crystal & space group & theory & result \\
\hline
Li$_{4}$(OH)$_{3}$Cl & P2$_{1}$/m, No. 11 & DFT-r2SCAN & electron Frohlich coupling 2.61; electron polaron binding 182 meV; electron polaron mass 1.0 m_e; hole Frohlich coupling 9.56; mean longitudinal polar phonon 67 meV \\
Cs$_{2}$NaC$_{6}$N$_{9}$ & P6$_{3}$/m, No. 176 & DFT-r2SCAN & electron Frohlich coupling 4.88; electron polaron binding 116 meV; electron polaron mass 3.0 m_e; mean longitudinal polar phonon 22 meV \\
orthorhombic WNbSr2N5 & Cmc2_1 & DFT-r2SCAN & electron Frohlich coupling 2.53; electron polaron binding 135 meV; electron polaron mass 2.8 m_e; hole Frohlich coupling 2.55; hole polaron binding 136 meV; hole polaron mass 2.8 m_e \\
lithium decahydro-closo-decaborate & P6$_{4}$22, No. 181 & DFT-r2SCAN & electron Frohlich coupling 3.56; electron polaron binding 156 meV; mean longitudinal polar phonon 42 meV \\
Bi$_{2}$ZnO$_{4}$ & C2/m, No. 12 & DFT-r2SCAN & electron Frohlich coupling 2.52; electron polaron binding 109 meV; electron polaron mass 0.93 m_e; hole Frohlich coupling 3.51; hole polaron binding 150 meV; hole polaron mass 2.3 m_e \\
lithium strontium aluminum fluoride (LiSAF) & - & DFT-r2SCAN & electron Frohlich coupling 4.81; electron polaron binding 253 meV; electron polaron mass 2.1 m_e; hole Frohlich coupling 22.0; mean longitudinal polar phonon 49 meV \\
perovskite strontium hafnium sulfide & - & DFT-r2SCAN & electron Frohlich coupling 1.69; electron polaron binding 58 meV; electron polaron mass 0.77 m_e; hole Frohlich coupling 1.67; hole polaron binding 57 meV; hole polaron mass 0.77 m_e \\
wurtz-stannite Li$_{2}$CdGeS$_{4}$ & - & DFT-r2SCAN & electron Frohlich coupling 0.900; electron polaron binding 36 meV; electron polaron mass 0.34 m_e; mean longitudinal polar phonon 39 meV \\
dicalcium diborate & P2$_{1}$2$_{1}$2$_{1}$, No. 19 & DFT-r2SCAN & electron Frohlich coupling 2.52; electron polaron binding 173 meV; electron polaron mass 0.91 m_e; mean longitudinal polar phonon 66 meV \\
KLiBeF$_{4}$ & P6$_{3}$, No. 173 & DFT-r2SCAN & electron Frohlich coupling 5.35; electron polaron binding 262 meV; electron polaron mass 3.1 m_e; mean longitudinal polar phonon 45 meV \\
chalcopyrite zinc germanium dinitride & - & DFT-r2SCAN & electron Frohlich coupling 0.442; electron polaron binding 38 meV; electron polaron mass 0.21 m_e; hole Frohlich coupling 0.954; hole polaron binding 82 meV; mean longitudinal polar phonon 85 meV \\
HgC$_{4}$N$_{3}$H$_{5}$Cl$_{2}$ & P2$_{1}$/m, No. 11 & r²SCAN+rVV10 and r²SCAN & electron Frohlich coupling 4.34; electron polaron binding 95 meV; electron polaron mass 3.2 m_e; hole Frohlich coupling 5.52; mean longitudinal polar phonon 21 meV \\
C$_{12}$H$_{20}$ & P$\bar{1}$, No. 2 & r²SCAN+rVV10 and r²SCAN & electron Frohlich coupling 0.094; electron polaron binding 8.0 meV; electron polaron mass 0.86 m_e; hole Frohlich coupling 0.187; mean longitudinal polar phonon 90 meV \\
CuAsP & P21/c & DFT-r2SCAN & electron Frohlich coupling 0.023; electron polaron binding 0.47 meV; electron polaron mass 0.33 m_e; mean longitudinal polar phonon 20 meV \\
Cu2ZnSiTeS3 & Cm & DFT-r2SCAN & electron Frohlich coupling 0.308; electron polaron binding 11 meV; electron polaron mass 0.25 m_e; mean longitudinal polar phonon 35 meV \\
Mg$_{3}$PdO$_{2}$(BO$_{3}$)$_{2}$ & C2/m, No. 12 & DFT-r2SCAN & electron Frohlich coupling 5.36; hole Frohlich coupling 1.93; hole polaron binding 144 meV; hole polaron mass 2.3 m_e; mean longitudinal polar phonon 74 meV \\
NaCdSbS$_{3}$ & C2/c, No. 15 & DFT-r2SCAN & electron Frohlich coupling 1.39; electron polaron binding 40 meV; electron polaron mass 0.64 m_e; hole Frohlich coupling 2.28; hole polaron binding 66 meV; hole polaron mass 2.1 m_e \\
praseodymium oxytelluride & I4/mmm, No. 139 & DFT-r2SCAN & electron Frohlich coupling 3.39; electron polaron binding 120 meV; electron polaron mass 4.3 m_e; hole Frohlich coupling 2.05; hole polaron binding 71 meV; hole polaron mass 0.94 m_e \\
Mg$_{3}$Ti$_{2}$O$_{7}$ & Cmc2$_{1}$, No. 36 & DFT-r2SCAN & electron Frohlich coupling 4.14; electron polaron binding 353 meV; electron polaron mass 9.1 m_e; hole Frohlich coupling 3.80; hole polaron binding 334 meV; mean longitudinal polar phonon 81 meV \\
SrLaAgTe3 & Cmcm & r²SCAN+rVV10 and r²SCAN & electron Frohlich coupling 1.81; electron polaron binding 32 meV; electron polaron mass 1.2 m_e; hole Frohlich coupling 1.47; hole polaron binding 26 meV; hole polaron mass 0.78 m_e \\
Sc$_{2}$TeS$_{2}$ & Immm, No. 71 & r²SCAN+rVV10 and r²SCAN & electron Frohlich coupling 0.949; electron polaron binding 38 meV; electron polaron mass 0.77 m_e; hole Frohlich coupling 0.681; hole polaron binding 27 meV; hole polaron mass 0.34 m_e \\
Ba3Pb2(BO3)3Cl & C2221 & DFT-r2SCAN & electron Frohlich coupling 5.90; hole Frohlich coupling 4.32; hole polaron binding 186 meV; hole polaron mass 3.2 m_e; mean longitudinal polar phonon 40 meV \\
TiFeRuSi & F$\bar{4}$3m, No. 216 & DFT-r2SCAN & electron Frohlich coupling 0.236; electron polaron binding 12 meV; electron polaron mass 0.57 m_e; hole Frohlich coupling 0.190; hole polaron binding 9.6 meV; hole polaron mass 0.39 m_e \\
BeCdSn2As4 & I-4 & r²SCAN+rVV10 and r²SCAN & electron Frohlich coupling 0.060; electron polaron binding 1.7 meV; electron polaron mass 0.052 m_e; hole Frohlich coupling 0.135; hole polaron binding 3.7 meV \\